Calculated properties

[r2SCAN with HSE06's shift] amorphous Hf0.71Si0.29OxNy (N/(N+O) = 0.43) (remark: a learned potential made the glass): theoretical Tauc gap = 3.839 eV, refractive index at 633 nm = 2.230
[r2SCAN with HSE06's shift] amorphous Hf66Ti28Nb6 oxide (remark: a learned potential made the glass): theoretical Tauc gap = 4.383 eV, refractive index at 633 nm = 2.189
[r2SCAN with HSE06's shift] amorphous Hf0.56Al0.35La0.09O1.78 (remark: a learned potential made the glass): theoretical Tauc gap = 5.624 eV, refractive index at 633 nm = 1.966
[r2SCAN with HSE06's shift] amorphous Si37Ge29Te34 (remark: a learned potential made the glass; this method failed a lab check: Tauc gap, between like materials): theoretical Tauc gap = 0.598 eV
[r2SCAN with HSE06's shift] amorphous As29Ge18S18Se35 (remark: a learned potential made the glass; this method failed a lab check: Tauc gap, between like materials): theoretical Tauc gap = 1.561 eV
[r2SCAN with HSE06's shift] a-(SiO2)0.609(Al2O3)0.155(B2O3)0.087(TiO2)0.149 (remark: a learned potential made the glass): theoretical Tauc gap = 4.683 eV, refractive index at 633 nm = 1.594
[r2SCAN with HSE06's shift] amorphous Al0.89Hf0.11O1.555 (remark: a learned potential made the glass): theoretical Tauc gap = 5.975 eV, refractive index at 633 nm = 1.724
[r2SCAN with HSE06's shift] amorphous Si73Al27 oxynitride with 36% N (remark: a learned potential made the glass): theoretical Tauc gap = 5.401 eV, refractive index at 633 nm = 1.735